Calculated properties

| Formula | Space group | measured | Theory | Remark | Result |
|---|---|---|---|---|---|
| MgAl10O16 | Cm | - | the RPA on formation and cohesion (on r2SCAN's orbitals) | - | ACFDT-RPA formation energy -3.32 eV per atom; cohesive energy in the random-phase approximation 6.02 eV per atom |
| rock-salt strontium selenide | - | formation enthalpy = -406 kJ/mol (298.15 K), cohesive energy = 191 kcal/mol (298 K) | the RPA on formation and cohesion (on r2SCAN's orbitals) | - | ACFDT-RPA formation energy -2.38 eV per atom; cohesive energy in the random-phase approximation 4.33 eV per atom |
| magnesium zirconate (MgZrO3) | R-3 | - | the RPA on formation and cohesion (on r2SCAN's orbitals) | from hcp Zr | ACFDT-RPA formation energy -3.36 eV per atom |